DyCoH6 (space group R-3m)
functional: DFT-HSE06
remark: 4f levels left out
computed E$_g$: 2.41 eV

Cu2MnSiSe4 (space group Pmn21)
functional: DFT-r2SCAN
upper bound on the polarization switching barrier: 191 meV per atom
polar double-well depth (upper bound): 191 meV per atom
ideal polarisation reversal field (upper limit): 61.8 MV/cm
nonpolar reference energy per atom above the polar state: 191 meV per atom

wurtzite CdS (space group P63mc), +2% uniaxial strain along [0001]
functional: MACE-MPA-0 (machine-learned potential)
energy relative to the unstrained structure: 2.194 meV per atom
uniaxial normal stress (compression negative): 1.359 GPa

Y3Rh4B4C3 (space group I4/mmm)
functional: DFT-r2SCAN
ħω_p: 4.63 eV
root-mean-square Fermi velocity: 5.73 ×10⁵ m/s
ρλ: 13.8 ×10⁻¹⁶ Ω m²
minimum plasma energy ħω_p: 3.24 eV
maximum plasma frequency: 5.19 eV
resistivity scaling figure of merit ρλ for the best axis: 11.1 ×10⁻¹⁶ Ω m²

CdIn$_2$S$_2$Se$_2$ (space group C2, no. 5)
functional: PET-OMAD-S (machine-learned potential)
polycrystalline shear modulus in the Voigt-Reuss-Hill approximation: 15.39 GPa
Young's modulus (Voigt–Reuss–Hill average): 38.93 GPa
polycrystalline Poisson's ratio ν (Hill average): 0.265
v$_L$ (polycrystal): 3.098 km/s
v$_t$ (polycrystal): 1.753 km/s
Debye temperature Θ$_D$ from the average sound velocity: 194.1 K

Rb$_3$IrO$_4$ (space group I4/mmm, no. 139)
functional: DFT-r2SCAN
shear modulus G: 19 GPa
tensile modulus: 49 GPa

zinc oxysulfate (space group P2$_1$/m, no. 11), holes
functional: r²SCAN+SOC
thermopower at 600 K for a doping level of 1e+18 cm⁻³: 700 μV K⁻¹
thermopower at 600 K for a doping level of 1e+19 cm⁻³: 502 μV K⁻¹
thermopower at 600 K for a doping level of 1e+20 cm⁻³: 305 μV K⁻¹
thermopower at 600 K for a doping level of 1e+21 cm⁻³: 118 μV K⁻¹

Sn$_4$S$_6$SeTe (space group P3m1, no. 156)
functional: SCAN+rVV10
ΔE$_f$: -0.40 eV atom⁻¹

Pd4Au3Al (space group I4/mmm)
functional: DFT-r2SCAN
shear modulus G: 43.6 GPa
tensile modulus: 120 GPa
Poisson's ratio: 0.38
density: 13.8 g/cm3
modulus of hydrostatic compression: 169 GPa
universal anisotropy factor A$_U$: 2.2

TiCoRuAl (space group F$\bar{4}$3m, no. 216)
functional: DFT-r2SCAN
occupation n_3d per Ti atom: 2.8
Ti 3d-band center vs. VBM (occupied states): -2.62 eV
occupation n_3d per Co atom: 7.9
Co 3d-band center vs. VBM (occupied states): -2.00 eV
occupation n_4d per Ru atom: 7.5
Ru 4d-band center vs. VBM (occupied states): -2.86 eV

Ba₂ZnNbO₆ (space group Fm3̄m)
functional: DFT-HSE06
computed single-spin-channel band gap: 5.31 eV

Sc$_2$HfPt$_9$ (space group P4/mmm, no. 123)
functional: DFT-r2SCAN
remark: metallic, and in good metals electrons carry most of the heat
Pugh ratio (K/G): 2.24
v$_l$: 4.54 km/s
transverse sound velocity: 2.40 km/s
mean acoustic wave velocity: 2.68 km/s
Debye temp.: 318 K
amorphous limit of the lattice thermal conductivity: 0.82 W/(m K)